| Compound | Space group | Functional | Remark | Result |
|---|---|---|---|---|
| La3SmO6 | P3m1 | r2SCAN | - | conventional cell volume (10 atoms) 159.9 Å³ |
| beta-AgI | P6₃mc | CHGNet 0.3.0 (machine-learned potential) | - | volume of the conventional unit cell (Z = 2) 146.1 Å³ |
| sodium cobalt selenide NaCo₃Se₆ | P3̄1m | PBEsol | - | unit cell volume (10 atoms) 214.1 Å³ |
| titanium zinc oxide Ti₄Zn₂O | C2/m | r2SCAN | - | cell volume V 198.2 Å³; number of atoms in the cell 14 |
| monoclinic Eu₂Mo₃O₁₂ | - | r²SCAN+U | - | volume of the unit cell (Z = 4) 942.5 Å³ |
| magnesium zinc arsenide MgZn₂As₂ | P3̄m1 | r2SCAN | - | unit cell volume (5 atoms) 95.00 Å³ |
| Sc₄Se₃SCl₄ | P2/c | r²SCAN+D4 | - | cell volume (Z = 2) 588.0 Å³ |
| SiPt | Pm-3m | PBEsol | - | unit-cell volume 28.26 Å³; number of atoms in the cell 2; volume per atom 14.13 Å³ |
| Li₂NiMn₂TiO₈ | C2/m | r²SCAN+U | - | unit-cell volume (28 atoms) 280.3 Å³ |
| lead indium fluoride PbInF₇ | P2₁ | r²SCAN+rVV10 | - | conventional cell volume (18 atoms) 243.7 Å³ |
| Ca₂AgGa₅ intermetallic | Cmcm | r2SCAN | - | cell volume V (Z = 4) 657.1 Å³; volume per atom 20.54 Å³ |
| scandium manganese boride Sc₂MnB₂ | P4/mbm | r2SCAN | - | conventional cell volume (Z = 2) 133.0 Å³ |
| HfRuGa intermetallic | P6̄2m | r2SCAN | - | unit cell volume (9 atoms) 144.3 Å³ |
| LiAgCu₁₆ intermetallic | C2/m | PET-MAD-S 1.6 (machine-learned potential) | - | volume of the conventional unit cell (Z = 2) 426.7 Å³; volume per atom 11.85 Å³ |
| NaAlAs₂O₇ | P2₁/c | r2SCAN | - | unit-cell volume 513.5 Å³; number of formula units Z 4 |
| ordered CdSe₀.₅Te₀.₅ | P4/nmm | r2SCAN | - | cell volume V 206.0 Å³; number of atoms in the cell 8 |
| HfZr₃CN₃ | R3m | PET-OMat-S (machine-learned potential) | - | unit-cell volume (hexagonal axes, 24 atoms) 294.5 Å³; volume per atom 12.27 Å³ |
| manganese cadmium nitride Mn₃CdN | Pm3̄m | HSE06 | not the ground state | cell volume (Z = 1) 73.59 Å³ |
| SnSiO4 | Pnc2 | rigid-ion Morse (force field) | doubtful: it relaxed to a cell whose proportions differ from the given one's by over 8% | cell volume 126.3 Å³; number of formula units Z 2 |
| hafnium tantalum aluminum carbide Hf₃Ta₂AlC₂ | P3m1 | r2SCAN | - | volume of the conventional unit cell (Z = 1) 128.8 Å³ |
| NaNiP | P4/nmm | r2SCAN | - | volume of the conventional unit cell 97.14 Å³; number of formula units Z 2 |
| WO₂F₂ | Pmc2₁ | r²SCAN+rVV10 | - | unit-cell volume 192.1 Å³; number of atoms in the cell 10; volume per atom 19.21 Å³ |
| NiSi₃P₄ | I4̄2m | r²SCAN+rVV10 | - | unit-cell volume (Z = 2) 275.2 Å³ |
| Ta₅NbC₃Se₆ | Cm | HSE06+D3(BJ) | - | unit cell volume 485.9 Å³; number of formula units Z 2 |
| ZnCd₃SeTe₃ | Pmm2 | r2SCAN | - | volume of the unit cell 254.6 Å³; number of formula units Z 1; volume per atom 31.82 Å³ |
| ScGaP2O8 | P-4 | PBEsol | - | volume of the unit cell (12 atoms) 206.4 Å³ |
| lead calcium fluoride PbCaF₄ | R3̄m | PBEsol | - | volume of the conventional unit cell (hexagonal axes) 273.1 Å³; number of formula units Z 3 |
| rubidium manganese titanium chloride Rb₂MnTiCl₆ | C2/m | HSE06 | - | cell volume V (Z = 2) 560.6 Å³; volume per atom 28.03 Å³ |
| In3Ga2As2Bi3 | R3m | PBEsol | - | unit cell volume (hexagonal axes, Z = 3) 943.0 Å³ |
| cesium lead bromide CsPbBr₃ | R3̄ | r²SCAN+rVV10 | - | unit-cell volume (hexagonal axes, Z = 6) 1262 Å³ |
| TePCl | P3m1 | rVV10 | - | unit-cell volume 76.13 Å³; number of formula units Z 1; volume per atom 25.38 Å³ |
| potassium strontium tin telluride K₂SrSnTe₄ | I4̄2m | HSE06 | - | conventional cell volume (Z = 2) 598.9 Å³ |